First-principles data

B4PAs2Sb [R3m] was studied in SevenNet-l3i5 (machine-learned potential), where its elastic constant C44 equals 60.08 GPa, its Poisson's ratio (Hill average) equals 0.278, its Vickers hardness (empirical estimate) equals 10.09 GPa, its longitudinal speed of sound in a polycrystal equals 6.582 km/s, its transverse speed of sound in a polycrystal equals 3.648 km/s and its elastic Debye temperature equals 498.5 K.
GeAsP [#4] was studied in r2SCAN+rVV10 shifted to the HSE06 gap, where its calculated onset above band gap equals 0.47 eV, its onset of direct absorption at 10 per μm equals 2.24 eV, its direct absorption at 589 nm equals 8.0 per μm and its efficiency of an ideal solar cell 0.5 μm thick by direct absorption equals 17.1 %.
Within r2SCAN-L, YGe$_{3}$ [#63] (biaxially strained by +2% in the (100) plane) is found to have a density of states within about 0.2 eV of the Fermi level of 0.320 states/eV per atom.
Within PBEsol, trigonal BaSi$_{2}$ (biaxially strained by -1.5% in the (11$\bar{2}$0) plane) is found to have a density of states within about 0.2 eV of the Fermi level of 0.390 states/eV per atom, a Drude plasma energy (mean over directions) of 4.206 eV, an energy relative to the unstrained cell of 4.022 meV/atom and a mean in-plane stress, positive in tension of -1.771 GPa.
Within r2SCAN, CsTcF6 [R-3m] is found to have a hole mass (in the ab plane) of 23 m_e and a hole mass (along c) of 27 m_e.
C$_{16}$H$_{13}$Br$_{4}$N [#2] was studied in HSE06, where its calculated band gap equals 3.39 eV.
TiCo$_{2}$Al$_{2}$ [#139] (at 4 GPa) was studied in optB86b-vdW, where its density of states within about 0.2 eV of the Fermi level equals 0.916 states/eV per atom, its spin polarisation near the Fermi level equals -24.40 % and its largest spin moment on one atom equals 1.234 μB.
Within r2SCAN, Cs$_{2}$AsOF$_{5}$ [#107] is found to have an electron density of states mass of 0.82 m_e, an effective density of conduction states at 300 K of 1.9e+19 per cm³, a distance to the next conduction band of 2.99 eV, a hole mass of 4.5 m_e, a hole density of states mass of 16 m_e and an effective density of valence states at 300 K of 1.6e+21 per cm³.
Within PBEsol, KLu$_{2}$TaO$_{6}$ [#12] is found to have a mean electronic relative permittivity of 4.111 and a long-wavelength refractive index (mean over directions) of 2.027.
Ti$_{5}$NbSb$_{2}$ [#115] was studied in r2SCAN, where its elastic constant (C11) equals 250 GPa, its elastic constant (C12) equals 58.7 GPa, its elastic constant (C13) equals 71.1 GPa, its elastic constant (C33) equals 254 GPa, its elastic constant (C44) equals 49.4 GPa and its elastic constant (C66) equals 48.6 GPa.
Within r2SCAN+U, Ca$_{2}$Mo$_{3}$O$_{8}$ [#2] is found to have a mean Bader charge (Ca) of 1.64 e, a mean Bader charge (Mo) of 2.30 e and a mean Bader charge (O) of -1.27 e.
CuCdScS$_{3}$ [#8] (with the lattice vectors of CuCdGaS$_{3}$) was studied in r2SCAN, where its calculated band gap equals 1.65 eV.
Mg$_{2}$Sc$_{2}$Zr$_{6}$C$_{3}$N$_{7}$ [#65] was studied in LDA, where its volume equals 11.5 Å³ per atom.
Mg$_{6}$ZrBi [#38] was studied in r2SCAN, where its states at Fermi level with spin-orbit coupling equals 0.35 per eV per atom.
Within r2SCAN+rVV10, La2Mn2Se5 [Ima2] is found to have a distance to the next valence band of its spin of 0.00 eV.
Pd$_{3}$InSn$_{2}$ [#11] was studied in r2SCAN, where its electrons per atom (filled shells, Sn 5s) equals 1.4, its band centre from the Fermi level (filled shells, Sn 5s) equals -7.59 eV, its electrons per atom (filled shells, Sn 5p) equals 2.5 and its band centre from the Fermi level (filled shells, Sn 5p) equals -3.65 eV.